{"formula": "Ga2Te2S", "sg": "Cc", "case": "for T = 600 K", "xc": "r2SCAN+rVV10", "cutoff frequency for 50% of the phonon heat transport in 100 nm grains [cm-1]": 31, "cutoff frequency for 90% of the phonon heat transport in 100 nm grains [cm-1]": 91}
{"formula": "caesium magnesium bromide", "sg": "P63/mmc", "case": "for T = 300 K", "xc": "r2SCAN+rVV10", "cutoff frequency for 50% of the phonon heat transport in 100 nm grains [cm-1]": 63, "cutoff frequency for 90% of the phonon heat transport in 100 nm grains [cm-1]": 228}
{"formula": "NiCrTiS4", "sg": "Imma", "case": "for T = 300 K", "xc": "DFT-r2SCAN", "cutoff frequency for 50% of the phonon heat transport in 100 nm grains [cm-1]": 70, "cutoff frequency for 90% of the phonon heat transport in 100 nm grains [cm-1]": 186}
{"formula": "NiSeO3·2H2O", "sg": "P21/c", "case": "at 300 K", "xc": "r2SCAN+U", "cutoff frequency for 50% of the phonon heat transport in 100 nm grains [cm-1]": 63, "cutoff frequency for 90% of the phonon heat transport in 100 nm grains [cm-1]": 138}
{"formula": "α-barium aluminum pentafluoride", "case": "for T = 600 K", "xc": "DFT-r2SCAN", "cutoff frequency for 50% of the phonon heat transport in 100 nm grains [cm-1]": 51, "cutoff frequency for 90% of the phonon heat transport in 100 nm grains [cm-1]": 360}
{"formula": "C2H13B11KNO", "sg": "C2/m", "case": "for T = 300 K", "xc": "r2SCAN+rVV10", "cutoff frequency for 50% of the phonon heat transport in 100 nm grains [cm-1]": 42, "cutoff frequency for 90% of the phonon heat transport in 100 nm grains [cm-1]": 96}
{"formula": "MnCr2F8", "sg": "I-42m", "case": "for T = 300 K", "xc": "r2SCAN+U", "cutoff frequency for 50% of the phonon heat transport in 100 nm grains [cm-1]": 95, "cutoff frequency for 90% of the phonon heat transport in 100 nm grains [cm-1]": 246}
{"formula": "BaY2S4", "sg": "Pnma", "case": "for T = 300 K", "xc": "r2SCAN+rVV10", "cutoff frequency for 50% of the phonon heat transport in 100 nm grains [cm-1]": 63, "cutoff frequency for 90% of the phonon heat transport in 100 nm grains [cm-1]": 136}